DFT results

With r2SCAN+rVV10, we obtain for the rubidium beryllium chloride RbBeCl3 (C2/m, no. 12) a cell volume of 499.0 Å³ and a number of formula units Z of 4.

With r2SCAN+SOC, we obtain for the zinc tin fluoride ZnSnF6 (R-3, no. 148) a conventional cell volume (hexagonal axes) of 268.6 Å³ and a number of atoms in the cell of 24.